KCoAu3(CN)6 (P312)
functional: HSE06
computed Eg (direct): 2.86 eV
computed energy gap including spin-orbit interaction: 2.78 eV

YCrWO6 (Pna21)
functional: HSE06
computed Eg (direct): 3.70 eV
computed energy gap including spin-orbit interaction: 3.48 eV

Nd(ClO4)3 (P63/m)
functional: HSE06
remark: 4f levels left out
computed Eg (direct): 7.08 eV

NaGd(NH2)4 (C2/c)
functional: HSE06
computed Eg (direct): 4.40 eV

zinc-blende BeSe (F-43m)
functional: HSEsol
computed Eg (direct): 5.46 eV
measured: smallest direct gap 5.5 eV (zincblende, direct gap at zone centre)

CsAg2NbSe4 (Ama2)
functional: HSE06
computed Eg (direct): 2.40 eV

Sr2NiH4 (Pmmn)
functional: HSE06
computed Eg (direct): 1.58 eV
computed energy gap including spin-orbit interaction: 1.47 eV

ordered Mg0.5Zn0.5F2 (C2/m)
functional: HSE06
computed Eg (direct): 7.55 eV
computed energy gap including spin-orbit interaction: 7.36 eV

Cs3Au2Br (Immm)
functional: HSE06
computed Eg (direct): 3.23 eV
computed energy gap including spin-orbit interaction: 3.07 eV
computed lowest direct bandgap including spin-orbit interaction: 3.19 eV

Sr2Ag2O3 (Fdd2)
functional: HSE06
computed Eg (direct): 3.39 eV
crystal density: 5.93 g/cm^3

C4H3BrClN3 (P2_1/c)
functional: r2SCAN+rVV10
computed Eg (direct): 3.44 eV

RbTlTe5 (Cm)
functional: HSE06
computed Eg (direct): 0.83 eV
computed energy gap including spin-orbit interaction: 0.37 eV
computed lowest direct bandgap including spin-orbit interaction: 0.77 eV

K3NiO2 (P4_2/mnm)
functional: HSE06
computed Eg (direct): 3.04 eV

double perovskite NaCa2IO6
functional: HSE06
computed Eg (direct): 5.20 eV

KUTaO6 (Imma)
functional: HSE06
computed Eg (direct): 3.62 eV
computed energy gap including spin-orbit interaction: 3.17 eV
computed lowest direct bandgap including spin-orbit interaction: 3.20 eV

BiCd2AlO6 (R3)
functional: HSE06
computed Eg (direct): 2.27 eV

Na2PdS2 (Cmc2_1)
functional: HSE06+D3
computed Eg (direct): 2.68 eV
crystal density: 3.87 g/cm^3
energy above the lowest-energy combination of other phases: -33 meV per atom

ScGaO3 (R-3)
functional: r2SCANh
computed Eg (direct): 5.98 eV
crystal density: 5.12 g/cm^3
energy above the lowest-energy combination of other phases: 57 meV per atom

(NH4)2Zn2P6O18·8H2O (P-1)
functional: HSE06
computed Eg (direct): 7.05 eV
computed energy gap including spin-orbit interaction: 6.99 eV

NdPuZn2Sb2O2 (P4mm)
functional: HSE06
remark: 4f levels left out
computed Eg (direct): 0.74 eV

Cu2HgSnTe3S (Cm)
functional: HSE06
computed Eg (direct): 0.43 eV

Na2BaWF8 (P-1)
functional: HSE06
computed Eg (direct): 2.33 eV

Ag2PS3 (P2_12_12_1)
functional: HSE06
computed Eg (direct): 2.58 eV
computed energy gap including spin-orbit interaction: 2.53 eV

LaY3O6 (Ia-3)
functional: GW (G₀W₀@r2SCAN)
computed Eg (direct): 5.97 eV
spectral weight of the quasiparticle peak at the VBM: 0.77
quasiparticle renormalization factor Z at the CBM: 0.84
computed energy gap including spin-orbit interaction: 5.86 eV
computed lowest direct bandgap including spin-orbit interaction: 5.95 eV

La6FeBr10 (P41)
functional: HSE06
computed Eg (direct): 1.24 eV
computed energy gap including spin-orbit interaction: 1.24 eV

Na2Ni2NpS4 (C2/m)
functional: HSE06
computed Eg (direct): 1.91 eV

C12H8FN3 (P-1)
functional: r2SCAN+rVV10
computed Eg (direct): 2.58 eV

MgTiN2 (R-3m)
functional: HSE06
computed Eg (direct): 2.56 eV

HoAgSe2 (I4_1md)
functional: HSE06
remark: 4f levels left out
computed Eg (direct): 2.54 eV

Sn3SiO5 (P2/c)
functional: r2SCAN+rVV10
computed Eg (direct): 0.47 eV

Ca2RhO4 (I4_1/acd)
functional: HSE06
computed Eg (direct): 1.30 eV

Cu3RhF9 (Cc)
functional: HSE06
computed Eg (direct): 3.50 eV